Simulation summary

PBEsol gives PtZnAg2 [P-6m2] a unit cell volume (4 atoms) of 61.48 Å³ and a volume per atom of 15.37 Å³.